Computed values

HSiAsO₃ (space group No. 62)
functional: r2SCAN+D4
magnetic moment per formula unit: 0.00 μB

LiThIrSn (space group No. 216)
functional: DFT (r2SCAN)
total spin moment per formula unit: 0.00 μB